Simulation summary

With HSE06 hybrid DFT, we obtain for B on Ga's site in amorphous Ga2O3 (remark: this method missed its lab check; a learned potential made the glass; only 3 of 6 sites gave a value) a spread (1σ) across sites of the vertical defect level above E_v for charge +1 to 0 of 0.18 eV.
With HSE06 hybrid DFT, we obtain for Nb_Al in glassy Zr₂Al₂O₇ (remark: this method missed its lab check; a learned potential made the glass) a spread (1σ) across sites of the vertical defect level above E_v for charge +2 to +1 of 0.29 eV, a spread (1σ) across sites of the vertical defect level above E_v for charge +1 to +2 of 0.29 eV, a spread (1σ) across sites of the vertical defect level above E_v for charge +1 to 0 of 0.16 eV, a spread (1σ) across sites of the vertical defect level above E_v for charge 0 to +1 of 0.29 eV and a spread (1σ) across sites of the vertical defect level above E_v for charge -1 to 0 of 0.30 eV.
With HSE06 hybrid DFT, we obtain for Oᵢ in glassy La₂O₃ (remark: this method missed its lab check; a learned potential made the glass; only 2 of 4 sites gave a value; often inside a band) a spread (1σ) across sites of the vertical defect level above E_v for charge 0 to +1 of 0.04 eV.
With HSE06 hybrid DFT, we obtain for W_Hf in glassy HfO₂ (remark: this method missed its lab check; a learned potential made the glass; only 3 of 6 sites gave a value) a spread (1σ) across sites of the vertical defect level above E_v for charge 0 to -1 of 0.32 eV.
With HSE06 hybrid DFT, we obtain for interstitial N in amorphous SrTiO3 (remark: this method missed its lab check; a learned potential made the glass) a spread (1σ) across sites of the vertical defect level above E_v for charge +1 to 0 of 0.47 eV, a spread (1σ) across sites of the vertical defect level above E_v for charge 0 to +1 of 0.39 eV, a spread (1σ) across sites of the vertical defect level above E_v for charge 0 to -1 of 0.23 eV, a spread (1σ) across sites of the vertical defect level above E_v for charge -1 to 0 of 0.34 eV, a spread (1σ) across sites of the vertical defect level above E_v for charge -2 to -1 of 0.28 eV and a spread (1σ) across sites of the vertical defect level above E_v for charge -2 to -3 of 0.53 eV.
Calculations on As_Al in glassy LaAlO₃ with HSE06 hybrid DFT (remark: this method missed its lab check; a learned potential made the glass; only 3 of 6 sites gave a value) yield a spread (1σ) across sites of the vertical defect level above E_v for charge 0 to +1 of 0.18 eV.
Calculations on Tl_Ga in glassy InGaZnO₄ with HSE06 hybrid DFT (remark: this method missed its lab check; a learned potential made the glass) yield a spread (1σ) across sites of the vertical defect level above E_v for charge +1 to 0 of 0.14 eV, a spread (1σ) across sites of the vertical defect level above E_v for charge -1 to 0 of 0.28 eV and a spread (1σ) across sites of the vertical defect level above E_v for charge -2 to -1 of 0.30 eV.
With HSE06 hybrid DFT, we obtain for Naᵢ in glassy Al₂HfO₅ (remark: this method missed its lab check; a learned potential made the glass; only 3 of 6 sites gave a value) a spread (1σ) across sites of the vertical defect level above E_v for charge 0 to +1 of 0.20 eV.
With HSE06 hybrid DFT, we obtain for Cd_Si in glassy SiO₂ (remark: this method missed its lab check; a learned potential made the glass; HSE06 spreads holes too much in silica) a spread (1σ) across sites of the vertical defect level above E_v for charge -1 to 0 of 0.17 eV, a spread (1σ) across sites of the vertical defect level above E_v for charge -1 to -2 of 0.85 eV and a spread (1σ) across sites of the vertical defect level above E_v for charge -2 to -1 of 0.25 eV.
Calculations on Hᵢ in glassy La₂Si₂O₇ with HSE06 hybrid DFT (remark: this method missed its lab check; a learned potential made the glass) yield a spread (1σ) across sites of the vertical defect level above E_v for charge -1 to 0 of 0.18 eV.
Calculations on Sb on Ta's site in amorphous Ta2O5 with HSE06 hybrid DFT (remark: this method missed its lab check; a learned potential made the glass) yield a spread (1σ) across sites of the vertical defect level above E_v for charge +1 to 0 of 0.31 eV, a spread (1σ) across sites of the vertical defect level above E_v for charge -1 to 0 of 0.57 eV, a spread (1σ) across sites of the vertical defect level above E_v for charge -1 to -2 of 0.40 eV and a spread (1σ) across sites of the vertical defect level above E_v for charge -2 to -1 of 0.57 eV.
With HSE06 hybrid DFT, we obtain for Nᵢ in glassy ZrSiO₄ (remark: this method missed its lab check; a learned potential made the glass) a spread (1σ) across sites of the vertical defect level above E_v for charge -3 to -2 of 0.35 eV.